DFT results

crystal & symmetry & case & functional & remark & formation energy with Fermi level in mid gap [eV] \\
\hline
Sr$_2$(CN$_2$)Cl$_2$ & #12 & N vacancy, growth conditions giving the lowest defect formation energy & r2SCAN with HSE06 band edges & - & 0.52 \\
Gd2S3-type Y$_2$O$_3$ & - & S substitutional on O, Wyckoff 4c, x = 0.03, y = 0.25, z = 0.39, in the chemical potential limit that most favors the defect & r2SCAN with HSE06 band edges & further charges may be stable & 2.88 \\
ordered AlSb$_{0.5}$As$_{0.5}$ & #115 & Al vacancy, growth conditions giving the lowest defect formation energy & r2SCAN+rVV10 with HSE06 band edges & further charges may be stable & 2.28 \\
Os2Si3 & Pbcn & interstitial H, in the growth that favours it most & r2SCAN with HSE06 band edges & - & 1.17 \\
InAlO3 & P63/mmc & In vacancy, in the growth that favours it most & r2SCAN with HSE06 band edges & - & 5.06 \\
ordered ZnTe$_{0.5}$Se$_{0.5}$ & #122 & F substitutional on Te, growth conditions giving the lowest defect formation energy & r2SCAN+rVV10 with HSE06 band edges & - & 1.56 \\
Ba$_5$SnTe$_6$ & #12 & antisite Sn on the Ba sublattice, Wyckoff site 4g, x = 0, y = 0.33, z = 0, growth conditions minimizing the defect's E$_{form}$ & r2SCAN+rVV10 with HSE06 band edges & further charges may be stable & 0.15 \\
Ca4MgSi2N6 & Fddd & Si on Mg's site, in the growth that favours it most & r2SCAN with HSE06 band edges & further charges may be stable & 2.43 \\
Ga$_3$Al$_2$P$_3$S$_3$ & #25 & Si substitutional on Ga, Wyck. 1a, frac. coords. 0 0 0, most defect-favoring growth limit & r2SCAN with HSE06 band edges & further charges may be stable & 0.30 \\
MgSeO4 & Cmcm & interstitial Mg, in equilibrium with the phases into which the crystal would decompose & r2SCAN with HSE06 band edges & further charges may be stable & 2.21 \\
chalcopyrite MgGeP$_2$ & - & P vacancy, growth conditions giving the lowest defect formation energy & r2SCAN with HSE06 band edges & further charges may be stable & 2.23 \\
α-PtO$_2$ & #186 & Cu interstitial defect, μ$_i$ fixed by the host's decomposition phases & r2SCAN+rVV10 with HSE06 band edges & further charges may be stable & 2.87 \\
ZnSe$_2$O$_5$ & #60 & S substitutional on O, 4c site (0, 0.43, 0.25), in equilibrium with the host's decomposition products & r2SCAN with HSE06 band edges & further charges may be stable & 3.87 \\
YAB (YAl$_3$(BO$_3$)$_4$) & #155 & O vacancy, Wyckoff site 18f, x = 0.03, y = 0.82, z = 0.19, optimal growth conditions for forming this defect & r2SCAN with HSE06 band edges & further charges may be stable & 1.80 \\
Be2SeS & I-42d & interstitial S, in the growth that favours it most & r2SCAN with HSE06 band edges & - & 4.00 \\
NaCuTiS$_3$ & #62 & F substitutional on S, Wyckoff 4c, x = 0.09, y = 0.25, z = 0.57, in the chemical potential limit that most favors the defect & r2SCAN with HSE06 band edges & - & 0.62 \\